Simulation summary

Formula, Space group, Functional, Remark, Result
orthorhombic Mg6N6NbTa, "Amm2, orthorhombic", LDA+SOC, -, unit cell volume 352.7 Å³; number of formula units Z 2; volume per atom 12.60 Å³
tetragonal Al2LiNaS4, "I-4, tetragonal", vdW-DF-cx, doubtful: it relaxed to a cell whose proportions differ from the given one's by over 8%, cell volume (16 atoms) 341.6 Å³
BaPdS2, Cmcm, r²SCAN+rVV10, -, unit-cell volume 405.0 Å³; number of formula units Z 4
CaBeC, P63/mmc, r2SCAN, -, volume of the conventional unit cell (6 atoms) 74.10 Å³; volume per atom 12.35 Å³
tetragonal Ba16Hf7MoO32, "P4/mmm, tetragonal", PBE0, -, unit-cell volume 927.4 Å³; number of atoms in the cell 56
tetragonal MoO6W, "P4/nmm, tetragonal", PET-OMat-S (machine-learned potential), -, volume of the conventional unit cell 229.1 Å³; number of formula units Z 2; volume per atom 14.32 Å³
orthorhombic GaSi2Zr, "Pmma, orthorhombic", r2SCAN, -, cell volume 1415 Å³; number of atoms in the cell 80
tetragonal Be2Se2TeZn, "I-4m2, tetragonal", SevenNet-0 (machine-learned potential), -, volume of the unit cell 254.4 Å³; number of formula units Z 2; volume per atom 21.20 Å³
Ni15OsIr2Zn2, R-3m, r2SCAN, -, cell volume V (hexagonal axes) 681.6 Å³; number of formula units Z 3
monoclinic STeTi, "P2/m, monoclinic", r²SCAN+D3(BJ), -, conventional cell volume (6 atoms) 139.0 Å³
rhombohedral CaCd2Se4Zn, "R3m, rhombohedral", PBEsol, -, "cell volume (hexagonal axes, 24 atoms) 672.4 Å³; volume per atom 28.02 Å³"
rhombohedral GeSiSn3, "R3m, rhombohedral", PBEsol, -, cell volume (hexagonal axes) 874.4 Å³; number of formula units Z 6